Simulation summary

formula, space group, theory, result
Ac2Ba2Mn4O11, "Cmmm, orthorhombic", r2SCAN+U, size of the spin moment per manganese atom with spin-orbit interaction included 3.31 Bohr magnetons
Sc4CBiSb, Cmcm, r2SCAN, size of the spin moment per scandium atom with spin-orbit interaction included 0.17 Bohr magnetons; total spin mag. moment incl. SO coupling 1.36 μB per formula unit
F3NOs, "Cmcm, orthorhombic", r2SCAN+rVV10, size of the spin moment per osmium atom with spin-orbit interaction included 0.16 Bohr magnetons; size of the spin moment per nitrogen atom with spin-orbit interaction included 0.04 Bohr magnetons
AuCr4GaS8, "F-43m, cubic", r2SCAN, size of the spin moment per chromium atom with spin-orbit interaction included 2.73 Bohr magnetons